Simulation summary

trigonal cesium gadolinium terbium telluride Cs$_{2}$GdTbTe$_{4}$ (space group P-3m1) / r2SCAN+rVV10 / separation of the two highest valence bands in the VBM spin channel 0.00 eV
trigonal indium gallium vanadium fluoride InGaVF$_{6}$ (space group P312) / r2SCAN+U / percent expansion of the a axis for 1% volume expansion 0.15 / percent change in lattice parameter c per 1% change in volume 0.71
Cu2MgSiSe3S (space group Cm), Si on Se's site / r2SCAN, against HSE06's band edges / defect acceptor level above the valence band edge 1.31 eV / deepest defect energy level (above the VBM or below the CBM, whichever is closer) 0.91 eV
Ga4SnSb2Te (space group Fmm2), +2.4% biaxial strain in the (001) plane / DFT-r2SCAN / maximum distance from Sn to its first-shell neighbors 2.630 Å / lattice strain perpendicular to the (001) planes -2.083 %
monoclinic Hf-Ti-Pd-Sn compound HfTiPd$_{2}$Sn$_{2}$ (space group Pm) / DFT-r2SCAN / modulus of rigidity 58.0 GPa / E-modulus 152 GPa / transverse contraction ratio 0.31 / ρ$_{calc}$ 9.20 g cm⁻³ / bulk modulus under hydrostatic loading 133 GPa / universal anisotropic index 0.19
cubic ZrOS, point defect $\mathrm{N_{O}}$ / r2SCAN with HSE06 band edges / photoluminescence linewidth at 300 K for recombination of a conduction-band electron with the defect in charge state 0 0.44 eV
tetragonal B$_{2}$AsSb (space group P-4m2), uniaxially strained by -1.5% along [001] / EV93 / theoretical energy band gap 0.93 eV
monoclinic Y-Co-Ga compound Y$_{2}$CoGa$_{3}$ (space group Cm) / DFT-r2SCAN / single-crystal elastic constant C44 55.6 GPa / single-crystal elastic constant C55 50.4 GPa / single-crystal elastic constant C66 69.6 GPa / single-crystal elastic constant C15 -2.1 GPa / single-crystal elastic constant C25 5.1 GPa / single-crystal elastic constant C35 16.0 GPa
rhombohedral strontium zirconium oxide Sr$_{2}$Zr$_{7}$O$_{16}$(11-23) surface (space group R-3), outermost layer 2 O, subsurface 3 O, from the bulk band edges / DFT-HSE06 / surface IP 7.33 eV
trigonal MnAlZr$_{2}$O$_{5}$N (space group P31m) / r2SCAN+U (remark: the magnetic order is undecided) / maximum on-site magnetic moment 3.95 μB / net magnetization 0.00 T / E(lowest non-FM order) − E(FM) -100 meV per magnetic atom
cubic GeTe (space group P2$_{1}$3) / r2SCAN, on the structure from r2SCAN+rVV10, of the electrons alone, at long wavelengths / refractive index n (r2SCAN) 6.272 / optical birefringence from the r2SCAN functional 0.000; vs observed: GeTe (R3m): refractive index = 6 (polycrystal, 298 K, zero-frequency limit, electronic part only)
Si0.0625Ge0.9375/Ge0.875Sn0.125 on Ge(001) / HSE06 with spin–orbit coupling / conduction band offset of Ge$_{0.875}$Sn$_{0.125}$ with respect to Si$_{0.0625}$Ge$_{0.9375}$ -0.0833 eV / valence band offset of Si$_{0.0625}$Ge$_{0.9375}$ with respect to Ge$_{0.875}$Sn$_{0.125}$ -0.294 eV / theoretical band gap E$_{g}$ of Si$_{0.0625}$Ge$_{0.9375}$ 0.760 eV
tetragonal NdAsO$_{4}$ (space group I4$_{1}$/a) / DFT-r2SCAN / compression modulus 149 GPa
CaAg2MgCl6 (space group R3) / DFT-r2SCAN / electron effective mass in the ab plane 0.40 m_0 / electron effective mass along the c axis 0.44 m_0
hexagonal Rh-Ni compound RhNi$_{3}$(0001) surface (space group P6$_{3}$/mmc), film thickness 8.2 Å / DFT-r2SCAN / average nearest-neighbour interatomic distance 2.489 Å / film thickness t from the outermost nuclear positions 6.137 Å / minimum interatomic distance 2.482 Å
tetragonal Fe-Zn-Al compound Fe$_{2}$ZnAl$_{3}$ (space group I4$_{1}$22) / DFT-r2SCAN / theoretical energy band gap 0.00 eV